1. Sr2ZrTaO6 (space group #12): DFT-r2SCAN permittivity at 633 nm (ε1) 1.3, permittivity at 633 nm (ε2) 0.46
2. Ti9ZnIn2 (space group #123): DFT-r2SCAN permittivity at 633 nm (ε1) -4.5, permittivity at 633 nm (ε2) 24
3. YbSiO3 (space group #221): DFT-r2SCAN permittivity at 633 nm (ε1) 4.5, permittivity at 633 nm (ε2) 0.99
4. SrCaAg10 (space group #47): DFT-r2SCAN permittivity at 633 nm (ε1) -15, permittivity at 633 nm (ε2) 5.9